DFT results

r²SCAN+rVV10 predicts that S2O5F2 in P-421c has an electron DOS mass mde of 0.76 m_e, a CB effective density of states at room temperature of 1.7e+19 cm^-3, an energy separation to the next conduction band of 0.76 eV, a hole effective mass of 29 m_e, a hole DOS effective mass of 24 m_e and a valence band effective density of states Nv at room temperature of 3e+21 cm^-3.
r2SCAN gives potassium tetracyanothallate(III) in I41/a an electron DOS mass mde of 3.4 m_e, a CB effective density of states at room temperature of 1.6e+20 cm^-3, an energy separation to the next conduction band of 0.14 eV, a hole effective mass of 6.1 m_e, a hole DOS effective mass of 12 m_e and a valence band effective density of states Nv at room temperature of 1.1e+21 cm^-3.
r2SCAN predicts that KBa4B3N6 in Im-3m has an electron DOS mass mde of 0.42 m_e, a CB effective density of states at room temperature of 6.9e+18 cm^-3, an energy separation to the next conduction band of 0.07 eV, a hole effective mass of 1.2 m_e, a hole DOS effective mass of 3.3 m_e and a valence band effective density of states Nv at room temperature of 1.5e+20 cm^-3.
r²SCAN+rVV10 gives LiPb2GaCl6 in R3 an electron DOS mass mde of 4.4 m_e, a CB effective density of states at room temperature of 2.3e+20 cm^-3, an energy separation to the next conduction band of 0.13 eV, a hole effective mass of 4.1 m_e, a hole DOS effective mass of 4.6 m_e and a valence band effective density of states Nv at room temperature of 2.5e+20 cm^-3.
r²SCAN+rVV10 gives Rb2NdSmS4 in P2/m an electron DOS mass mde of 1.2 m_e, a CB effective density of states at room temperature of 3.2e+19 cm^-3, an energy separation to the next conduction band of 0.01 eV, a hole effective mass of 0.92 m_e, a hole DOS effective mass of 1.8 m_e and a valence band effective density of states Nv at room temperature of 6e+19 cm^-3.
r²SCAN+rVV10 predicts that CsRb2Cu3As2 in R-3m has an electron DOS mass mde of 1.0 m_e, a CB effective density of states at room temperature of 2.6e+19 cm^-3, an energy separation to the next conduction band of 0.28 eV, a hole effective mass of 1.2 m_e, a hole DOS effective mass of 3.5 m_e and a valence band effective density of states Nv at room temperature of 1.6e+20 cm^-3.
r²SCAN+U predicts that TlSr2FeO5 in Cmc21 has an electron DOS mass mde of 0.44 m_e, a CB effective density of states at room temperature of 7.2e+18 cm^-3, a gap to the next-higher conduction band in the same spin channel of 0.97 eV, a hole effective mass of 2.7 m_e, a hole DOS effective mass of 5.2 m_e and a valence band effective density of states Nv at room temperature of 3e+20 cm^-3.
r²SCAN+rVV10 gives RbTlOsCl6 in C2 an electron DOS mass mde of 12 m_e, a CB effective density of states at room temperature of 1.1e+21 cm^-3, a gap to the next-higher conduction band in the same spin channel of 0.00 eV, a hole DOS effective mass of 14 m_e, a valence band effective density of states Nv at room temperature of 1.3e+21 cm^-3 and a valence-band separation Ev1 − Ev2 within the VBM spin channel of 0.03 eV.
r2SCAN gives ScRhZn4 in F-43m an electron DOS mass mde of 3.1 m_e, a CB effective density of states at room temperature of 1.4e+20 cm^-3, an energy separation to the next conduction band of 0.32 eV, a hole effective mass of 0.17 m_e, a hole DOS effective mass of 0.58 m_e and a valence band effective density of states Nv at room temperature of 1.1e+19 cm^-3.
r2SCAN gives caesium platinide in P63/mmc an electron DOS mass mde of 4.6 m_e, a CB effective density of states at room temperature of 2.5e+20 cm^-3, an energy separation to the next conduction band of 0.00 eV, a hole effective mass of 7.7 m_e, a hole DOS effective mass of 20 m_e and a valence band effective density of states Nv at room temperature of 2.3e+21 cm^-3.
r²SCAN+rVV10 gives C12H12BIN2O3 in P-1 an electron DOS mass mde of 3.6 m_e, a CB effective density of states at room temperature of 1.7e+20 cm^-3, an energy separation to the next conduction band of 0.02 eV, a hole effective mass of 12 m_e, a hole DOS effective mass of 7.6 m_e and a valence band effective density of states Nv at room temperature of 5.3e+20 cm^-3.
r²SCAN+rVV10 predicts that Rb2ThI4Br2 in C2/m has an electron DOS mass mde of 4.4 m_e, a CB effective density of states at room temperature of 2.3e+20 cm^-3, an energy separation to the next conduction band of 0.00 eV, a hole effective mass of 1.2 m_e, a hole DOS effective mass of 2.1 m_e and a valence band effective density of states Nv at room temperature of 7.7e+19 cm^-3.
r²SCAN+rVV10 predicts that Rb3U2NpSe6 in C2/m has an electron DOS mass mde of 1.1 m_e, a CB effective density of states at room temperature of 2.9e+19 cm^-3, a gap to the next-higher conduction band in the same spin channel of 0.01 eV, a hole effective mass of 4.1 m_e, a hole DOS effective mass of 4.7 m_e and a valence band effective density of states Nv at room temperature of 2.6e+20 cm^-3.
r²SCAN+rVV10 predicts that C3H10CdCl3N in Pnma has an electron DOS mass mde of 0.84 m_e, a CB effective density of states at room temperature of 1.9e+19 cm^-3, an energy separation to the next conduction band of 0.22 eV, a hole effective mass of 6.8 m_e, a hole DOS effective mass of 5.2 m_e and a valence band effective density of states Nv at room temperature of 2.9e+20 cm^-3.
r²SCAN+U predicts that Gd3MoO7 in Pnma has an electron DOS mass mde of 2.4 m_e, a CB effective density of states at room temperature of 9.2e+19 cm^-3, a gap to the next-higher conduction band in the same spin channel of 0.00 eV, an energy of the opposite-spin conduction band minimum above the CBM of 0.41 eV, a hole effective mass of 3.2 m_e and a hole DOS effective mass of 7.0 m_e.
r2SCAN predicts that K4BaSi3O9 in Ama2 has an electron DOS mass mde of 0.48 m_e, a CB effective density of states at room temperature of 8.4e+18 cm^-3, an energy separation to the next conduction band of 1.18 eV, a hole effective mass of 35 m_e, a hole DOS effective mass of 18 m_e and a valence band effective density of states Nv at room temperature of 1.9e+21 cm^-3.